Computed values

Q: What does PET-OMat-S (machine-learned potential) give for Ni$_4$CoRh$_4$ in I4/mmm?
A: The conventional cell volume is 222.5 Å³ and the number of formula units Z is 2.

Q: What does r²SCAN give for Cd$_2$PbO$_4$ in Pbam?
A: The cell volume V is 187.9 Å³ and the number of atoms in the cell is 14.

Q: What does GGA-PBEsol give for GaInPAs in P3m1?
A: The conventional cell volume is 96.13 Å³ and the number of atoms in the cell is 4.

Q: What does r²SCAN give for MoPt$_2$O$_4$ in C2/c?
A: The conventional cell volume (28 atoms) is 346.9 Å³ and the volume per atom is 12.39 Å³.

Task: estimate the SevenNet-l3i5 (machine-learned potential) result for SnPt$_3$Ca$_2$ in R$\bar{3}$m.
Answer: volume of the conventional unit cell (hexagonal axes, 18 atoms) 367.7 Å³

Q: What does r²SCAN give for Sn$_3$PbPd$_2$ in P$\bar{4}$m2?
A: The unit cell volume (Z = 1) is 140.5 Å³.

Task: estimate the HSE06+D3 result for AlGeSe in P$\bar{3}$m1.
Answer: volume of the unit cell 139.7 Å³, number of formula units Z 2 and volume per atom 23.29 Å³

Task: estimate the r²SCAN result for MgNiRh2B in P4/mmm.
Answer: conventional cell volume 63.65 Å³ and number of atoms in the cell 5

Q: What does SevenNet-l3i5 (machine-learned potential) give for Zr$_4$C$_2$PO in R$\bar{3}$m?
A: The cell volume (hexagonal axes) is 346.2 Å³ and the number of formula units Z is 3.

Task: estimate the GGA-PBE result for Zn$_2$AuPd$_4$Hf in R$\bar{3}$m.
Answer: cell volume V (hexagonal axes) 386.8 Å³ and number of atoms in the cell 24

Q: What does GGA-PBE give for SiB$_2$O$_5$ in I$\bar{4}$?
A: The cell volume V is 810.9 Å³ and the number of formula units Z is 4.

Q: What does PBE+U give for Gd$_3$AsO$_7$ in C222$_1$?
A: The cell volume V is 586.5 Å³ and the number of formula units Z is 4.

Task: estimate the GGA-PBEsol result for delafossite AlAgO$_2$ in R$\bar{3}$m.
Answer: cell volume V (hexagonal axes) 131.9 Å³ and number of atoms in the cell 12

Q: What does GGA-PBEsol give for TaBaS$_3$ in P6$_3$/mmc?
A: The volume of the conventional unit cell is 224.4 Å³ and the number of atoms in the cell is 10.

Q: What does r²SCAN give for Cu$_2$Ag$_2$O$_3$ in I4$_1$/amd?
A: The unit cell volume is 369.3 Å³ and the number of formula units Z is 4.

Q: What does r²SCAN give for PtNaSb in F$\bar{4}$3m?
A: The volume of the unit cell is 260.8 Å³, the number of atoms in the cell is 12 and the volume per atom is 21.73 Å³.

Q: What does DFT-LDA give for ScNaRbCsF$_6$ in F$\bar{4}$3m?
A: The unit cell volume is 610.0 Å³, the number of atoms in the cell is 40 and the volume per atom is 15.25 Å³.

Task: estimate the HSE result for Mg4ZnSe5 in R3m.
Answer: unit-cell volume (hexagonal axes) 771.5 Å³, number of formula units Z 3 and volume per atom 25.72 Å³

Q: What does GGA-PBEsol give for V$_2$TiWSi$_4$ in Pmm2?
A: The unit-cell volume is 109.1 Å³ and the number of formula units Z is 1.

Q: What does GGA-PBEsol give for PdPt$_3$Ni$_2$Si$_3$ in Amm2?
A: The unit cell volume (Z = 2) is 240.6 Å³.

Task: estimate the PET-OMat-S (machine-learned potential) result for RhCoW$_2$ in P1.
Answer: conventional cell volume 56.51 Å³ and number of atoms in the cell 4

Task: estimate the GGA-PBEsol result for Li$_3$Pt in Pmmm.
Answer: volume of the conventional unit cell 57.11 Å³, number of formula units Z 1 and volume per atom 14.28 Å³

Q: What does mBEEF give for Ca2LaCu in P4mm?
A: The unit cell volume is 132.1 Å³, the number of formula units Z is 1 and the volume per atom is 33.02 Å³.

Task: estimate the BLYP result for RbCl in R3m.
Answer: conventional cell volume (hexagonal axes, Z = 6) 476.3 Å³

Q: What does r²SCAN give for K2MnIrO6 in R3?
A: The volume of the unit cell (hexagonal axes, 30 atoms) is 419.4 Å³.

Q: What does r²SCAN+rVV10 give for Ga$_2$InYCl$_6$ in R3?
A: The unit cell volume (hexagonal axes) is 855.6 Å³ and the number of formula units Z is 3.

Q: What does r²SCAN+D4 give for AgCd2Xe2I5 in Cm?
A: The volume of the unit cell is 1847 Å³ and the number of atoms in the cell is 40.

Q: What does PBE+D3(BJ) give for CuSbF$_2$Cl$_2$ in Pmn2$_1$?
A: The unit-cell volume (12 atoms) is 219.4 Å³.

Task: estimate the r²SCAN result for GdLu2Cd3 in Cmmm.
Answer: unit cell volume 299.9 Å³ and number of formula units Z 2

Task: estimate the r²SCAN result for ordered TaW$_{0.5}$Mo$_{0.5}$ in P4/mmm.
Answer: cell volume (4 atoms) 67.05 Å³

Q: What does HSE give for SnCuF$_6$ in P$\bar{1}$?
A: The unit cell volume (Z = 1) is 115.2 Å³.

Q: What does GGA-PBEsol give for Al$_2$PAs in R$\bar{3}$m?
A: The unit cell volume (hexagonal axes) is 204.3 Å³ and the number of formula units Z is 3.